tetragonal F5K2Pd (#123); HSE06; magnitude of the largest Pd magnetic moment within atomic spheres 0.56 μB
rhombohedral NS2Y4 (#166); HSE06; magnitude of the largest Y magnetic moment within atomic spheres 0.19 μB
monoclinic CrF4Mg (#15); HSE06; magnitude of the largest Cr magnetic moment within atomic spheres 3.12 μB
cubic Cl6Cs2RbV (#225); HSE06; magnitude of the largest V magnetic moment within atomic spheres 1.75 μB
Sr3YFe2O8 (Cm); HSE06; magnitude of the largest Fe magnetic moment within atomic spheres 3.88 μB; magnitude of the largest O magnetic moment within atomic spheres 0.22 μB
Ba3YFe2O9 (P3m1); HSE06; magnitude of the largest Fe magnetic moment within atomic spheres 3.89 μB; magnitude of the largest O magnetic moment within atomic spheres 0.13 μB
monoclinic Ca2InMoO6 (#14); HSE06; magnitude of the largest Mo magnetic moment within atomic spheres 0.51 μB
monoclinic InO6Sr2W (#14); HSE06; magnitude of the largest W magnetic moment within atomic spheres 0.42 μB